Simulation summary

When Hf0.54Al0.23Si0.23OxNy glass (N/(N+O) = 0.5) is calculated with r2SCAN+rVV10 (remark: a learned potential made the glass), the material density is 7.15 g/cm^3.
We ran DFT (r2SCAN) on Mg3MnH7 (P6_3/mmc) and found that its average Bader charge of Mg is 1.67 e, its average Bader charge of Mn is 0.05 e and its average Bader charge of H is -0.72 e.
We ran Meep, on r2SCAN with the gap of HSE06 on Li2MgSiTe4 (I-4) and found that its wire-grid extinction ratio (ER) at λ = 248 nm is 49.8 dB and its transmittance of the wire-grid polariser at a wavelength of 248 nm is 40 %.
When HfMn2 (R-3m) is calculated with DFT (r2SCAN), the ε′(633 nm) is 2.4 and the absorptive part ε2 of the complex permittivity for 633 nm light is 24.
We ran DFT (r2SCAN) on Er9Fe10Ge10 (Immm) and found that its DOS at the Fermi level is 0.49 per eV per atom.
We ran DFT (r2SCAN) on HgIn8 (I4/mmm) and found that its Hg 5d partial density of states at the Fermi level per eV per Hg atom is 0.020, its In 5s partial density of states at the Fermi level per eV per In atom is 0.13 and its In 5p partial density of states at the Fermi level per eV per In atom is 0.31.
When CrZnAl2 (I-4m2) is calculated with DFT (r2SCAN) (remark: With all its spins parallel, the crystal lies 39 meV per spin above this order in r2SCAN, which is far less than in the model. So its spins don't follow the model, and none of these values can be relied on), the mean local plus induced spin moment per Cr atom is 2.84 μB.
We ran DFT (r2SCAN) on Mg2Rh5SnP2 (P4/mbm) and found that its avg. Im ε_inter for λ from 800 to 2500 nm is 31.